crystal	space group	system	theory	surface energy [J/m2]
triclinic Na₂Se₂O₇(0 0 1) slab	No. 2	-	r2SCAN	0.23
Ba2ZnS3	Pnma	(100) surface, ending in Ba over S and S	r²SCAN+rVV10	0.84